PBEsol+DMFT predicts that VCrP₈ in C2 (keeping the TiCrP₈ lattice) has a linear specific heat coefficient γ of 13.54 mJ/(mol K²).
PBEsol+DMFT predicts that Rh₂CoPtAl₄ in R3̄m ((0001)-plane biaxial strain: +1%) has a linear specific heat coefficient γ of 30.696 mJ/(mol K²).
PBEsol+DMFT gives VFeRhPt in Pmmm a linear specific heat coefficient γ of 31.160 mJ/(mol K²).
PBEsol+DMFT gives RuAl₂ in I4/mmm a linear specific heat coefficient γ of 0.651 mJ/(mol K²).
PBEsol+DMFT gives ZrRuSb in F4̄3m a linear specific heat coefficient γ of 10.167 mJ/(mol K²).
PBEsol+DMFT gives Co6ZnCd2Si3 in Cmmm a linear specific heat coefficient γ of 23.51 mJ/(mol K²).
PBEsol+DMFT predicts that V2Se3Te in P-6m2 has a linear specific heat coefficient γ of 39.030 mJ/(mol K²).
PBEsol+DMFT predicts that ordered Zr₀.₈Ti₀.₂O in C2/m has a linear specific heat coefficient γ of 1.770 mJ/(mol K²).
PBEsol+DMFT predicts that WNb₂C₂Si in P6₃/mmc has a linear specific heat coefficient γ of 7.626 mJ/(mol K²).
PBEsol+DMFT predicts that VSnTeS₂Se in Cm (keeping the NbSnTeS₂Se lattice) has a linear specific heat coefficient γ of 42.810 mJ/(mol K²).
PBEsol+DMFT predicts that FeMn₄Ni₄ in I4/mmm (remark: not the ground state) has a linear specific heat coefficient γ of 61.128 mJ/(mol K²).
PBEsol+DMFT gives B2 Mo₀.₅W₀.₅ (MoW) in Pm3̄m a linear specific heat coefficient γ of 2.968 mJ/(mol K²).
PBEsol+DMFT predicts that Ru₂VO₆ in P4₂/mnm has a linear specific heat coefficient γ of 18.666 mJ/(mol K²).
PBEsol+DMFT predicts that Os₂Ni₉As in P4/mmm has a linear specific heat coefficient γ of 62.50 mJ/(mol K²).
PBEsol+DMFT gives the (112̄0) surface plane of Ru₂Ir₂Co in R3m (t_film = 5.3 Å) a linear specific heat coefficient γ of 34.490 mJ/(mol K²).
PBEsol+DMFT predicts that TiRu in P4/nmm has a linear specific heat coefficient γ of 3.904 mJ/(mol K²).
PBEsol+DMFT gives niobium(IV) sulfide (NbS2) in R3̄m a linear specific heat coefficient γ of 5.334 mJ/(mol K²). As measured, NbS2 (phase not stated) has a Sommerfeld coefficient of 10.71 mJ/(mol K²).
PBEsol+DMFT predicts that the (001) surface plane of YRh₄Ge₂ in P4₂/mnm (t_film = 3.8 Å) has a linear specific heat coefficient γ of 10.395 mJ/(mol K²).
PBEsol+DMFT predicts that CoCuAl in F4̄3m has a linear specific heat coefficient γ of 7.956 mJ/(mol K²).
PBEsol+DMFT gives HfTiNiSi₃ in Amm2 a linear specific heat coefficient γ of 12.324 mJ/(mol K²).
PBEsol+DMFT gives Sc₈FeCu₂ in C2/m a linear specific heat coefficient γ of 15.20 mJ/(mol K²).
PBEsol+DMFT gives W2TiSe4Te2 in P3m1 a linear specific heat coefficient γ of 10.044 mJ/(mol K²).
PBEsol+DMFT predicts that Zr₃Mn₂Au in P4/mmm has a linear specific heat coefficient γ of 18.420 mJ/(mol K²).
PBEsol+DMFT predicts that PdNb₂S₆ in C2/m has a linear specific heat coefficient γ of 4.446 mJ/(mol K²).